{"formula": "ytterbium nickel carbide Yb4Ni13C4", "sg": "Cmmm", "xc": "r²SCAN", "nearest-neighbour C–C distance [Å]": 1.35, "shortest Ni–C bond length [Å]": 1.86, "nearest-neighbour Ni–Ni distance [Å]": 2.39, "shortest Yb–Ni bond length [Å]": 2.66}
{"formula": "CsNa2Cl3·2H2O", "sg": "C2/c", "xc": "r²SCAN", "shortest O–H bond length [Å]": 0.97, "shortest H–Cl bond length [Å]": 2.15, "shortest Na–O bond length [Å]": 2.35, "shortest Na–Cl bond length [Å]": 2.79, "shortest Cs–Cl bond length [Å]": 3.42}
{"formula": "BaMgAu5Si2", "sg": "P4/mmm", "xc": "r²SCAN", "shortest Au–Si bond length [Å]": 2.40, "shortest Mg–Au bond length [Å]": 2.80, "shortest Ba–Au bond length [Å]": 3.31}
{"formula": "intermetallic Ag8ZnAl4", "sg": "C2/m", "xc": "r²SCAN", "shortest Ag–Zn bond length [Å]": 2.75, "shortest Ag–Al bond length [Å]": 2.77}
{"formula": "calcium lead mercury chloride Ca2PbHgCl8", "sg": "P2/m", "xc": "r2SCAN+rVV10", "shortest Hg–Cl bond length [Å]": 2.66, "shortest Ca–Cl bond length [Å]": 2.73, "shortest Pb–Cl bond length [Å]": 2.87}
{"formula": "Rb2Cd2Si2O7", "sg": "P-31m", "xc": "r²SCAN", "shortest Si–O bond length [Å]": 1.63, "shortest Cd–O bond length [Å]": 2.35, "shortest Rb–O bond length [Å]": 2.87}
{"formula": "intermetallic BaMg5Al2", "sg": "Immm", "xc": "r²SCAN", "shortest Mg–Al bond length [Å]": 2.78, "shortest Ba–Al bond length [Å]": 3.56}
{"formula": "intermetallic Y3RhPd2", "sg": "Cmmm", "xc": "r²SCAN", "shortest Y–Rh bond length [Å]": 2.96, "shortest Y–Pd bond length [Å]": 2.99}
{"formula": "intermetallic Y6RuIn2", "sg": "Pmm2", "xc": "r²SCAN", "shortest Y–Ru bond length [Å]": 2.77, "shortest Y–In bond length [Å]": 3.27}
{"formula": "KCa2IO6", "sg": "Pmn2_1", "xc": "r²SCAN", "shortest I–O bond length [Å]": 1.86, "shortest Ca–O bond length [Å]": 2.32, "shortest K–O bond length [Å]": 2.43}
{"formula": "intermetallic MgPd2Au5", "sg": "Pbam", "xc": "r²SCAN", "shortest Mg–Au bond length [Å]": 2.82, "shortest Pd–Au bond length [Å]": 2.83}
{"formula": "L12 Ni3Sn", "sg": "Pm-3m", "xc": "r²SCAN", "nearest-neighbour Ni–Ni distance [Å]": 2.61, "shortest Ni–Sn bond length [Å]": 2.61}
{"formula": "intermetallic Sc3Ni2IrAl3", "sg": "P-62m", "xc": "r²SCAN", "shortest Ni–Al bond length [Å]": 2.54, "shortest Ir–Al bond length [Å]": 2.55, "shortest Sc–Ir bond length [Å]": 2.76}
{"formula": "calcium cobalt manganese oxide CaCo2Mn4O12", "sg": "C2", "xc": "r2SCAN+U+rVV10", "shortest Mn–O bond length [Å]": 1.87, "shortest Co–O bond length [Å]": 1.89, "shortest Ca–O bond length [Å]": 2.35}
{"formula": "thorium plutonium selenide Th2PuSe3", "sg": "P-3m1", "xc": "r2SCAN+rVV10", "shortest Pu–Se bond length [Å]": 2.93, "shortest Th–Se bond length [Å]": 2.95}
{"formula": "intermetallic Ba3Au4In2Ga2", "sg": "P-3m1", "xc": "r²SCAN", "shortest Au–Ga bond length [Å]": 2.70, "shortest Au–In bond length [Å]": 2.78, "shortest Ba–Au bond length [Å]": 3.40}